{"formula": "cubic Ru₄AlSi₃", "sg": "Im3̄m", "xc": "DFT (PBEsol)", "remark": "doubtful: the cell and its end members may not have kept one structure", "mixing energy relative to RuAl and RuSi in the Pm3̄m structure [meV/atom]": -42.66}